DFT results

Within HSEsol, MoNiPtTa (space group Pmmm) is found to have a cell volume V of 56.75 Å³ and a number of atoms in the cell of 4.
alpha-quartz GeO2 (space group P3121) was studied in PBEsol+U, where its cell volume V (Z = 3) equals 121.9 Å³.
Within DFT (PBEsol), ordered GaP₀.₆As₀.₄ (space group C2) is found to have a cell volume V (20 atoms) of 421.6 Å³.
Within vdW-DF-cx, tetragonal KNbO₃ is found to have a cell volume V of 64.50 Å³ and a number of formula units Z of 1.
Within WC, BaGe₂O₆Pb (space group Fm-3m) is found to have a cell volume V (40 atoms) of 469.0 Å³.
Within r2SCAN meta-GGA, In₃LaO₆ (space group P2₁2₁2₁) is found to have a cell volume V (Z = 8) of 1100 Å³ and a volume per atom of 13.75 Å³.
Within r2SCAN meta-GGA, EuYBrF4 (space group P4/nmm) is found to have a cell volume V of 260.4 Å³, a number of formula units Z of 2 and a volume per atom of 18.60 Å³.
NbSi6C5Ge2 (space group R3m) was studied in PET-OMAD-S (machine-learned potential), where its cell volume V (hexagonal axes, 42 atoms) equals 559.7 Å³.
AsCoS₄ (space group C2/m) was studied in rVV10, where its cell volume V (12 atoms) equals 223.7 Å³.
Within DFT-LDA, InSbSe₂Te (space group R3m) is found to have a cell volume V (hexagonal axes) of 399.4 Å³ and a number of atoms in the cell of 15.
Within PET-MAD-S 1.6 (machine-learned potential), hexagonal Cl₃La is found to have a cell volume V (Z = 2) of 215.5 Å³ and a volume per atom of 26.94 Å³.
Within PET-OMat-S (machine-learned potential), ordered Al₀.₆Ga₀.₄P (space group R3m) is found to have a cell volume V (hexagonal axes) of 626.3 Å³ and a number of atoms in the cell of 30.